According to DFT-r2SCAN, CaBe3O4 [#40] has a conventional cell volume (Z = 4) of 307.8 Å³ and a volume per atom of 9.620 Å³.
At the vdW-DF level, Ba2AuAs [Fm-3m] shows a conventional cell volume of 544.7 Å³, a number of formula units Z of 4 and a volume per atom of 34.04 Å³.
According to DFT-PBEsol, InGaAl2Sb4 [#156] has a conventional cell volume of 242.5 Å³ and a number of formula units Z of 1.
At the DFT-PBEsol level, NbMoPt4 [#47] shows a conventional cell volume of 91.10 Å³, a number of formula units Z of 1 and a volume per atom of 15.18 Å³.
At the rev-vdW-DF2 level, ThNI [#129] shows a conventional cell volume (6 atoms) of 155.6 Å³ and a volume per atom of 25.94 Å³.
At the DFT (LDA) level, CdTlF6 [#2] shows a conventional cell volume of 109.8 Å³, a number of formula units Z of 1 and a volume per atom of 13.72 Å³.
At the DFT-r2SCAN level, CdPb3Se2Te2 [#160] shows a conventional cell volume (hexagonal axes) of 728.2 Å³ and a number of atoms in the cell of 24.
At the WC level, ordered Cs0.5Rb0.5Na2As [#25] shows a conventional cell volume of 258.7 Å³ and a number of atoms in the cell of 8.